Calculated properties

r2SCAN meta-GGA gives Ni4VO4(PO4)F2 in P21/c, no. 14 a net moment of 0.00 μB/formula unit.

HSE06+D3(BJ) gives TiBr2 in Fm-3m (remark: another spin order may be lower) a net moment of 2.00 μB/formula unit.